Computed values

Formula, Space group, Case, Theory, Result
bismuth antimonate, I4₁/a, -, PBEsol+U, directionally averaged hole effective mass (harmonic mean) 1.964 m0
MgPtF₆, C2/m, -, r2SCAN+SOC, SOC-induced valence-band spin splitting 0.00 meV; spin-splitting coefficient α_VB 0.00 eV Å; magnitude of the conduction-band spin splitting 0.00 meV; linear spin-splitting coefficient of the conduction band 0.00 eV Å
In₂AlGaSe₄, P1, -, DFT (r2SCAN), K_0 17 GPa
dicopper tin trisulfide, Fdd2, -, DFT (r2SCAN), nearest-neighbour bond length d(Cu–S) 2.29 angstrom; nearest-neighbour bond length d(Sn–S) 2.41 angstrom
CrTa2Se2S4, R3m, "(0001) surface, ending in Se over Cr and, on the other side, ending in S over Ta, S and S", r2SCAN+rVV10, γ_avg 0.19 J/m^2; cleavage energy per unit area 23.2 meV/Å²; mean direction-averaged surface stress (tensile positive) 0.0 N/m
InAl₃N₂As₂, P3m1, -, DFT (PBEsol), min. optical phonon freq. at Γ (imag. as negative) 44.37 cm-1
CsKTl2F4, P2/m, -, hybrid DFT (HSE06), calculated bandgap energy 4.05 eV
cesium hydrosulfide, I4/m, -, DFT (r2SCAN), G 10 GPa; Young's modulus 24 GPa
Si₀.₇₅Ge₀.₂₅/Si₀.₂₈₁₂₅Ge₀.₇₁₈₇₅ heterojunction on a (001) Si₀.₇₅Ge₀.₂₅ substrate, -, -, HSE06+SOC, conduction band offset ΔE_c (positive if lower in Si₀.₇₅Ge₀.₂₅) 0.216 eV; valence band offset ΔE_v (positive if lower in Si₀.₂₈₁₂₅Ge₀.₇₁₈₇₅) -0.486 eV; calculated band gap E_g of Si₀.₇₅Ge₀.₂₅ 1.020 eV; calculated band gap E_g of Si₀.₂₈₁₂₅Ge₀.₇₁₈₇₅ 0.750 eV
La₂Pd₂Al, Fdd2, -, DFT (PBEsol), DOS within ~0.2 eV of E_F 0.833 states/eV per atom
Mg2GaSbO6, R3, -, DFT (r2SCAN), EFG V_zz (Ga) 2.10 ×10²¹ V/m²; asymmetry parameter of the electric field gradient at Ga 0.00; absolute value of eQV_zz/h at the gallium nucleus 8.70 MHz; highest NQR transition frequency for Ga 4.35 MHz; EFG V_zz (Sb) 1.51 ×10²¹ V/m²; asymmetry parameter of the electric field gradient at Sb 0.00
InAg₂Sn₄, C2/m, -, DFT (r2SCAN), density ρ 7.581 g/cm³; average nearest-neighbor distance 2.956 angstrom; length of lattice vector a 13.74 angstrom; cell parameter along the b axis 4.513 angstrom; c-axis length 6.020 angstrom; β (conventional cell) 109.0 degrees